Computed values

We ran r2SCAN+rVV10 on Sr$_{2}$IrN (space group I-42d) and found that its hyperbolic spectral bandwidth Δ(ħω) is 0.00 eV and its interband ε$_{2}$ averaged over 800–2500 nm is 15.